DFT results

| Compound | Symmetry | Theory | Theoretical band gap including spin-orbit coupling [eV] |
|---|---|---|---|
| orthorhombic Pt5Ni2Ge | Pbam, no. 55 | DFT (r2SCAN) | 0.00 |
| monoclinic IrRh2Mg8 | C2/m, no. 12 | DFT (r2SCAN) | 0.00 |
| Ca2Au7Ga2 | C2/m | DFT (r2SCAN) | 0.00 |
| Ag5Zn2Sn | Immm | DFT (r2SCAN) | 0.00 |
| orthorhombic AuYSi | Immm, no. 71 | DFT (r2SCAN) | 0.00 |
| tetragonal Ga4PtRu2 | I4/mmm, no. 139 | DFT (r2SCAN) | 0.00 |
| trigonal Y3AsTe2 | P-3m1, no. 164 | hybrid DFT (HSE06) | 0.00 |
| monoclinic CrWLa2C3 | Cm, no. 8 | DFT (r2SCAN) | 0.00 |